First-principles data

1. Ga5Al4 (I4/mmm): DFT (r2SCAN) states at the Fermi level per eV per atom of its element (Ga 4s) 0.13, states at the Fermi level per eV per atom of its element (Ga 4p) 0.25, states at the Fermi level per eV per atom of its element (Al 3p) 0.22